- Nb0.5Au0.5 [Im-3m, no. 229], randomly substituted solid solution: r²SCAN (remark: The cell didn't keep the structure that is given, since its atoms lie 0.33 Å (rms) from their sites and it was strained by 9%, so its values are those of a distorted form) mean length of the niobium–niobium bonds in this structure 2.87 Å, avg. interatomic distance for bonded Nb–Au pairs 2.90 Å, mean length of the gold–gold bonds in this structure 2.90 Å